| crystal | space group | case | functional | remark | result |
|---|---|---|---|---|---|
| Cr2CoB2 | Cmmm | - | DFT-r2SCAN | - | Cr 3d electron count per atom (filled states) 5.2; mean energy of the filled chromium 3d states measured from the Fermi level -2.70 eV; Co 3d electron count per atom (filled states) 7.6; mean energy of the filled cobalt 3d states measured from the Fermi level -2.85 eV; B 2p electron count per atom (filled states) 2.6; mean energy of the filled boron 2p states measured from the Fermi level -5.42 eV |
| NdOCl | P4/nmm | iron on the neodymium site, growth conditions giving the lowest defect formation energy | r2SCAN with HSE06 band edges | - | E_form at the VBM (q = -1) 4.04 eV; E_form at the VBM (q = -2) 9.92 eV; E_form at the VBM (q = -3) 16.47 eV |
| BaGeSiS4 | P2_1/m | silicon-site vacancy (V_Si) | r2SCAN+rVV10 with HSE06 band edges | - | no. of unpaired electrons for defect charge +2 0.00; no. of unpaired electrons for defect charge +1 1; no. of unpaired electrons for defect charge 0 0.00; no. of unpaired electrons for defect charge -2 0.00; no. of unpaired electrons for defect charge -3 1; no. of unpaired electrons for defect charge -4 0.00 |
| CsCrS2 | Immm | - | DFT-PBEsol | - | formation energy -0.9 eV/atom |
| BaRh2Cu | R3m | - | DFT-r2SCAN | - | density of states at the Fermi energy 0.83 per eV per atom |
| LaRuAl | Pnma | - | DFT-r2SCAN | - | average Bader charge of La 1.23 e; average Bader charge of Ru -2.26 e; average Bader charge of Al 1.03 e |
| La2Ni4AlGe3 | P-4m2 | - | DFT-r2SCAN | - | principal EFG component Vzz at the La site 5.44 ×10²¹ V/m²; EFG asymmetry (La) 0.58; La NQCC (absolute value) 27.1 MHz; highest pure quadrupole resonance frequency of lanthanum 5.60 MHz; principal EFG component Vzz at the Al site -1.90 ×10²¹ V/m²; EFG asymmetry (Al) 0.00 |
| rhombohedral yttrium oxyfluoride | - | hydrogen at an interstitial site (H_i), in the growth limit that most favours this defect | r2SCAN with HSE06 band edges | - | E_form (EF at midgap) 1.51 eV |
| CdZnTe2 | P-4m2 | +2% uniaxial strain parallel to [110] | Stillinger-Weber (force field) | - | V/N 31 Å3/atom |
| N2H3I3 | P2_1/m | - | r2SCAN+rVV10 | - | conduction-band density-of-states effective mass 1.1 mₑ; effective conduction band density of states (300 K) 2.8e+19 cm⁻³; spacing of the two lowest CBs 1.29 eV; hole effective mass 0.67 mₑ; mdh* 0.72 mₑ; effective valence band density of states (300 K) 1.5e+19 cm⁻³ |
| PbZrO3 (lead zirconate) | I4/mcm | - | DFT-HSE06 | - | calculated energy band gap 3.1 eV |
| NiRu3As8 | P2/m | - | DFT-r2SCAN | - | optical dielectric constant (real part, 633 nm) 19; imaginary relative permittivity (2nk) at 633 nm 13 |
| Cd5CrNi2O8 | P4/mmm | - | DFT-PBEsol | - | V/N 12 Å3/atom |
| Sc5CSe4 | I4/mmm | - | DFT-r2SCAN | - | volume-normalised absorption cross-section of a small spherical particle in water over 400–700 nm 12 μm²/μm³; volume-normalised absorption cross-section of a small spherical particle in water over 700–1350 nm 18 μm²/μm³ |
| BaYAgTe2S | Cmcm | for T = 300 K | r2SCAN+rVV10 | - | lattice thermal conductivity κL in the a direction 2.5 W/m·K; lattice thermal conductivity along [010] 1.5 W/m·K; κL along c 1.8 W/m·K |
| VCl2 (vanadium(II) chloride) | C2/m | sheared by +4.5% between the [010] and [001] axes | LDA (VWN) | - | net spin moment 0.0 μB/atom |
| Hf3FeIr2 | Cmmm | - | r2SCAN with spin–orbit coupling | - | magnetocrystalline anisotropy coefficient 0.93 MJ/m³; anisotropy energy E_ani 0.59 meV per magnetic atom; magnetization due to electron spin 0.18 T |
| Ni3CoF8 | C222 | - | r2SCAN+U | - | formation energy -2.2 eV/atom |
| (0001) DyCuSi surface | P6_3/mmc | outermost layer a half-occupied layer of Dy, subsurface CuSi | DFT-r2SCAN | - | surface relaxation Δz of the outer Dy atoms (relative to the slab center, outward positive) -0.32 Å |
| CaSnO3 | R-3 | -3% uniaxial strain along [11-20] | rigid-ion Morse (force field) | without LO-TO splitting | highest optical phonon frequency at Γ 743 cm^-1 |
| NdCoAl4 | Pmma | - | DFT-r2SCAN | - | unscreened plasma frequency 2.0 eV; root-mean-square Fermi velocity 0.33 ×10⁶ m/s; electron–phonon coupling-weighted log-average phonon energy ħω_log 19 meV; α²F(ω)/ω-weighted RMS phonon energy 24 meV; Eliashberg function moment 2∫ω α²F(ω) dω 140 meV²; median phonon energy weighted by α²F(ω)/ω 23 meV |
| Pt3Si/a-HfSiO4 gate stack | - | - | DFT-r2SCAN | a learned potential made the glass | work function Φ of the detached electrode 5.15 eV; unrelaxed work of separation 0.697 J/m^2 |
| Sc3O2S2 | R-3m | - | PBEsol with the coupling to phonons | - | Sommerfeld coefficient 16.29 mJ/(mol K²) |
| amorphous Si63La37 oxide | - | - | r2SCAN+rVV10 | a learned potential made the glass | average Born dynamical charge of lanthanum 3.99 e; average Born dynamical charge of oxygen -1.93 e; average Born dynamical charge of silicon 3.23 e |
| BaCaCdSb2 | Cmc21 | - | r2SCAN+D3(BJ)-ATM | - | electron band mass 0.29 mₑ |
| Eu2YbTaO6 | C2/m | - | DFT-r2SCAN | - | Yb 4f electron count per atom (filled states) 13.3; mean energy of the filled ytterbium 4f states measured from the Fermi level -1.30 eV; Ta 5d electron count per atom (filled states) 2.3; mean energy of the filled tantalum 5d states measured from the Fermi level -6.51 eV; O 2p electron count per atom (filled states) 4.9; mean energy of the filled oxygen 2p states measured from the Fermi level -5.01 eV |
| Ca2AgZn2P3 | P63/mmc | - | DFT-r2SCAN | - | N_3d(EF) of Ca in states/(eV·Ca atom) 0.017; N_4d(EF) of Ag in states/(eV·Ag atom) 0.025; N_3d(EF) of Zn in states/(eV·Zn atom) 0.00; N_3p(EF) of P in states/(eV·P atom) 0.033 |
| WCo3Al2 | P4/mmm | (001) biaxial strain, ε∥ = +1.5%, ε⊥ = 0 | MS-PBEl | - | mean density of states in a window of roughly ±0.2 eV centred on EF 0.424 states/eV per atom; energy relative to the unstrained structure 8.670 meV/atom; mean in-plane normal stress in the tension-positive convention 7.713 GPa |
| TlHf2N3 | P2_1/m | - | DFT-r2SCAN | - | calculated Eg^dir 2.01 eV |
| TiPd6Bi | P4/mmm | - | DFT-HSE06 | - | mean density of states in a window of roughly ±0.2 eV centred on EF 0.332 states/eV per atom |
| DyNi2Si2 | I4/mmm | - | DFT-r2SCAN | - | formation energy -0.9 eV/atom |
| CsV(SO4)2 | P-3 | at 600 K | r2SCAN+U | - | median group velocity of heat-carrying phonons along the direction of lowest thermal conductivity 1.8 km/s |